With DFT-r2SCAN, we obtain for dititanium nitride [P-3m1] a maximum local magnetic moment of 0.11 μB, a magnetization of 0.14 T, an unsigned degree of spin polarisation at EF of 31 % and a ferromagnetic stabilization energy relative to the lowest competing magnetic order of 3.2 meV per magnetic atom.

Calculations on Sr2MnP2 [Cmc2_1] with DFT-r2SCAN yield a maximum local magnetic moment of 4.04 μB, a magnetization of 0.00 T and a ferromagnetic stabilization energy relative to the lowest competing magnetic order of -99 meV per magnetic atom.

Calculations on NiMn(SeO3)2 [P2_1/c] with r²SCAN+U yield a maximum local magnetic moment of 4.23 μB, a magnetization of 0.00 T and a ferromagnetic stabilization energy relative to the lowest competing magnetic order of -18 meV per magnetic atom.

With DFT-r2SCAN, we obtain for BaSrRh2Sn2 [P4/nmm] a maximum local magnetic moment of 0.13 μB, a magnetization of 0.00 T and an unsigned degree of spin polarisation at EF of 0.0 %.